Simulation summary

ordered MgHf$_{1.5}$Zr$_{0.5}$In$_3$ [I4mm, no. 107] | PBEsol | unit-cell volume (24 atoms) 511.2 Å³ | volume per atom 21.30 Å³
SrLaGa [Cmcm, no. 63] | r²SCAN+rVV10 | unit-cell volume 437.5 Å³ | number of formula units Z 4
Pb$_2$SnSe$_3$ [P-3m1, no. 164] | PET-OMAD-S (machine-learned potential) | unit-cell volume 166.5 Å³ | number of atoms in the cell 6 | volume per atom 27.75 Å³
ScLi2 [I4/mmm] | PW91 | unit-cell volume (6 atoms) 121.4 Å³
SnSi7 [P-4m2] | r²SCAN | unit-cell volume 173.6 Å³ | number of formula units Z 1 | volume per atom 21.70 Å³
CaHgGe [P6$_3$/mmc, no. 194] | r²SCAN | unit-cell volume 146.4 Å³ | number of atoms in the cell 6
PtSnSe [P2$_1$3, no. 198] | vdW-DF3-opt2 | unit-cell volume (Z = 4) 253.3 Å³
MnPbO$_4$ [Cmmm, no. 65] | PBE | unit-cell volume 144.7 Å³ | number of formula units Z 2